| formula | symmetry | functional | m_e* [m_0] |
|---|---|---|---|
| orthorhombic ordered Mg0.5Hg0.5S | Pna21, orthorhombic | r²SCAN | 0.23 |
| orthorhombic BeHgMgSe3 | Imm2, orthorhombic | GGA-PBEsol | 0.12 |
| orthorhombic CsTiCl5 | Imm2, orthorhombic | r2SCAN+rVV10 | 13.00 |
| rhombohedral LiGePSe | R3m, rhombohedral | HSE | 0.12 |
| monoclinic BaCu2(TeO3)2Cl2 | P21, monoclinic | r²SCAN | 4.10 |
| monoclinic Zn(BF4)2 | C2/m, monoclinic | r2SCAN+rVV10 | 0.82 |
| monoclinic RbPN2 | C2/c, monoclinic | r²SCAN | 0.45 |
| triclinic Hf2ON2 | P1, triclinic | r²SCAN | 0.73 |